[r²SCAN] BaSrLaBiO₆ in P1̄, no. 2: calculated E_g (direct) = 2.74 eV
[HSE06] K3InBi2 in Ibam: calculated E_g (direct) = 0.74 eV, calculated band-gap energy (incl. SOC) = 0.15 eV, calculated spin-orbit-corrected direct band-gap energy = 0.15 eV
[HSE06] Tm₃O₄F in R3̄m, no. 166 (remark: 4f levels left out): calculated E_g (direct) = 6.22 eV
[HSE06] UTe₂Br₂ in P1̄, no. 2: calculated E_g (direct) = 1.53 eV
[HSE06] C₁₂H₆N₄O₂S₂ in P2₁/c, no. 14: calculated E_g (direct) = 2.76 eV, calculated band-gap energy (incl. SOC) = 2.76 eV
[HSE06] NaTlTeF₆ in P3̄1c, no. 163: calculated E_g (direct) = 4.79 eV, calculated band-gap energy (incl. SOC) = 4.50 eV, calculated spin-orbit-corrected direct band-gap energy = 4.52 eV
[HSE06] GaIF in P1̄, no. 2: calculated E_g (direct) = 3.38 eV, calculated band-gap energy (incl. SOC) = 2.89 eV, calculated spin-orbit-corrected direct band-gap energy = 3.29 eV
[HSE06] HfTaSbTeO₁₀ in Imm2, no. 44, no spin: calculated E_g (direct) = 2.37 eV, crystallographic density D_x = 6.72 g/cm³
[HSE06] C2H10F10N2Np2 in C2/c: calculated E_g (direct) = 3.82 eV
[HSE06] Sr₂Ni(SeO₃)₃ in P1̄, no. 2: calculated E_g (direct) = 4.70 eV
[PBE0] TlTiO(PO4) in Pna21: calculated E_g (direct) = 4.85 eV
[r2SCAN+rVV10] potassium lithium protactinium sulfide (K₃LiPa₂S₆) in C2/m, no. 12: calculated E_g (direct) = 0.80 eV, calculated band-gap energy (incl. SOC) = 0.62 eV
[HSE06] Cd₂SnSiN₄ in Pmn2₁, no. 31: calculated E_g (direct) = 1.39 eV, calculated band-gap energy (incl. SOC) = 1.39 eV, crystallographic density D_x = 6.57 g/cm³, E_compound − E_competing phases = 217 meV/atom
[HSEsol] barium manganite in P6₃mc, no. 186: calculated E_g (direct) = 3.99 eV
[r2SCAN+U+rVV10] calcium silver molybdenum chloride (CaAgMoCl₆) in P3̄1c, no. 163: calculated E_g (direct) = 3.17 eV
[HSE06] C₉H₁₇B₁₀NO in P1̄, no. 2: calculated E_g (direct) = 4.62 eV, calculated band-gap energy (incl. SOC) = 4.62 eV
[HSE06] iron uranium oxide (Fe₂UO₆) in P3̄1m, no. 162: calculated E_g (direct) = 3.18 eV
[HSE06] Ga₂Se₂S in I4₁md, no. 109: calculated E_g (direct) = 2.89 eV, calculated band-gap energy (incl. SOC) = 2.84 eV
[HSE06] rubidium ytterbium fluoride (Rb₃YbF₆) in P2₁/c, no. 14: calculated E_g (direct) = 6.79 eV
[HSE06] Mg2VNi3Bi3 in Cc: calculated E_g (direct) = 0.26 eV, calculated band-gap energy (incl. SOC) = 0.12 eV
[HSE06] intermetallic PtBe₅ in F4̄3m, no. 216: calculated E_g (direct) = 1.07 eV, calculated band-gap energy (incl. SOC) = 0.32 eV, calculated spin-orbit-corrected direct band-gap energy = 0.97 eV
[r²SCAN] Li8P2Se in Immm: calculated E_g (direct) = 1.93 eV
[r2SCANh] BaSrZr₂SeS₅ in P2₁/m, no. 11: calculated E_g (direct) = 1.16 eV, calculated band-gap energy (incl. SOC) = 1.14 eV, crystallographic density D_x = 4.39 g/cm³, E_compound − E_competing phases = 4 meV/atom
[HSE06] AgCuB2Se4 in P2221: calculated E_g (direct) = 2.42 eV